{"formula": "tetragonal intermetallic Au3In2Sn4", "sg": "I-4m2", "xc": "r2SCAN", "net magnetic moment per f.u. [Bohr magnetons]": 0.00}
{"formula": "rhombohedral vanadium chromium oxide (VCrO2)", "sg": "R-3m", "xc": "PBEsol+SOC", "remark": "not the ground state", "net magnetic moment per f.u. [Bohr magnetons]": 3.11}
{"formula": "cubic intermetallic Nb3Rh", "sg": "Pm-3n", "xc": "r2SCAN", "net magnetic moment per f.u. [Bohr magnetons]": 0.00}
{"formula": "tetragonal chromium molybdenum carbide (CrMoC2)", "sg": "P4/mmm", "xc": "PBEsol", "remark": "another spin order may be lower", "net magnetic moment per f.u. [Bohr magnetons]": 1.84}